First-principles data

| Crystal | Space group | Functional | Result |
|---|---|---|---|
| Ca2Rh | Fm-3m | r2SCAN | mean Bader basin volume V_Bader of Ca 16.8 Å³; mean Bader basin volume V_Bader of Rh 47.9 Å³ |
| Co5GaAl2B2 | P4/mbm | r2SCAN | mean Bader basin volume V_Bader of Co 12.5 Å³; mean Bader basin volume V_Bader of Ga 11.4 Å³; mean Bader basin volume V_Bader of Al 5.2 Å³; mean Bader basin volume V_Bader of B 8.0 Å³ |
| W4Mo4Cr | Fmmm | r2SCAN | mean Bader basin volume V_Bader of W 16.6 Å³; mean Bader basin volume V_Bader of Mo 15.1 Å³; mean Bader basin volume V_Bader of Cr 11.3 Å³ |
| Ba2MnSbSe5 | Cmc21 | r2SCAN+rVV10 | mean Bader basin volume V_Bader of Ba 26.6 Å³; mean Bader basin volume V_Bader of Mn 14.0 Å³; mean Bader basin volume V_Bader of Sb 23.1 Å³; mean Bader basin volume V_Bader of Se 34.2 Å³ |
| CoSO4 | Pnma | r2SCAN+U | mean Bader basin volume V_Bader of Co 9.6 Å³; mean Bader basin volume V_Bader of S 3.4 Å³; mean Bader basin volume V_Bader of O 13.8 Å³ |
| LaRh2GeSb | P4/nmm | r2SCAN | mean Bader basin volume V_Bader of La 21.5 Å³; mean Bader basin volume V_Bader of Rh 20.3 Å³; mean Bader basin volume V_Bader of Ge 16.5 Å³; mean Bader basin volume V_Bader of Sb 22.2 Å³ |
| Na3Tl3PdBr8 | C2/m | r2SCAN+rVV10 | mean Bader basin volume V_Bader of Na 9.6 Å³; mean Bader basin volume V_Bader of Tl 32.4 Å³; mean Bader basin volume V_Bader of Pd 20.5 Å³; mean Bader basin volume V_Bader of Br 38.8 Å³ |
| Sc2MnZn16 | R3m | r2SCAN | mean Bader basin volume V_Bader of Sc 12.9 Å³; mean Bader basin volume V_Bader of Mn 14.1 Å³; mean Bader basin volume V_Bader of Zn 15.3 Å³ |
| Mg3Ir2In2 | R-3m | r2SCAN | mean Bader basin volume V_Bader of Mg 6.3 Å³; mean Bader basin volume V_Bader of Ir 34.4 Å³; mean Bader basin volume V_Bader of In 21.6 Å³ |
| Sc2Pd3Zn | P-3m1 | r2SCAN | mean Bader basin volume V_Bader of Sc 10.3 Å³; mean Bader basin volume V_Bader of Pd 21.5 Å³; mean Bader basin volume V_Bader of Zn 13.8 Å³ |
| SrCaPt2Ga4 | Amm2 | r2SCAN | mean Bader basin volume V_Bader of Sr 18.4 Å³; mean Bader basin volume V_Bader of Ca 14.5 Å³; mean Bader basin volume V_Bader of Pt 26.2 Å³; mean Bader basin volume V_Bader of Ga 19.7 Å³ |
| Zn5Ga7 | C2/m | r2SCAN | mean Bader basin volume V_Bader of Zn 15.4 Å³; mean Bader basin volume V_Bader of Ga 18.6 Å³ |
| ordered CdTe0.75Se0.25 | P-43m | r2SCAN+rVV10 | mean Bader basin volume V_Bader of Cd 24.0 Å³; mean Bader basin volume V_Bader of Te 44.0 Å³; mean Bader basin volume V_Bader of Se 36.0 Å³ |
| Sr2PdGa7 | P-4m2 | r2SCAN | mean Bader basin volume V_Bader of Sr 19.0 Å³; mean Bader basin volume V_Bader of Pd 23.0 Å³; mean Bader basin volume V_Bader of Ga 20.6 Å³ |
| BaCu3 | Pmmn | r2SCAN | mean Bader basin volume V_Bader of Ba 29.9 Å³; mean Bader basin volume V_Bader of Cu 18.4 Å³ |
| C13H9Cl2N5 | P-1 | r2SCAN+rVV10 | mean Bader basin volume V_Bader of C 10.1 Å³; mean Bader basin volume V_Bader of H 6.0 Å³; mean Bader basin volume V_Bader of N 13.0 Å³; mean Bader basin volume V_Bader of Cl 29.8 Å³ |
| Mg2WRh3 | P4/mmm | r2SCAN | mean Bader basin volume V_Bader of Mg 5.1 Å³; mean Bader basin volume V_Bader of W 14.1 Å³; mean Bader basin volume V_Bader of Rh 21.3 Å³ |
| Sc2ZrPd5 | Pbam | r2SCAN | mean Bader basin volume V_Bader of Sc 10.5 Å³; mean Bader basin volume V_Bader of Zr 13.1 Å³; mean Bader basin volume V_Bader of Pd 20.6 Å³ |
| ordered Rb1.5Li1.5Sb | R-3m | r2SCAN+rVV10 | mean Bader basin volume V_Bader of Rb 33.6 Å³; mean Bader basin volume V_Bader of Li 5.1 Å³; mean Bader basin volume V_Bader of Sb 84.7 Å³ |
| Rb4BiPu3O12 | P-1 | r2SCAN+U | mean Bader basin volume V_Bader of Rb 23.1 Å³; mean Bader basin volume V_Bader of Bi 18.4 Å³; mean Bader basin volume V_Bader of Pu 14.4 Å³; mean Bader basin volume V_Bader of O 15.0 Å³ |
| C10H16N2O8Pd | P1 | r2SCAN+rVV10 | mean Bader basin volume V_Bader of N 11.4 Å³; mean Bader basin volume V_Bader of H 4.5 Å³; mean Bader basin volume V_Bader of Pd 17.8 Å³; mean Bader basin volume V_Bader of C 6.5 Å³; mean Bader basin volume V_Bader of O 15.6 Å³ |
| RbBiCuCl6 | C2 | r2SCAN+U+rVV10 | mean Bader basin volume V_Bader of Rb 28.9 Å³; mean Bader basin volume V_Bader of Bi 20.6 Å³; mean Bader basin volume V_Bader of Cu 11.1 Å³; mean Bader basin volume V_Bader of Cl 33.3 Å³ |
| Ba2Ag3InSb4 | P-4m2 | r2SCAN+rVV10 | mean Bader basin volume V_Bader of Ba 28.6 Å³; mean Bader basin volume V_Bader of Ag 23.0 Å³; mean Bader basin volume V_Bader of In 25.1 Å³; mean Bader basin volume V_Bader of Sb 32.4 Å³ |
| Ca3Pd4Si2 | C2/m | r2SCAN | mean Bader basin volume V_Bader of Ca 14.3 Å³; mean Bader basin volume V_Bader of Pd 24.6 Å³; mean Bader basin volume V_Bader of Si 20.6 Å³ |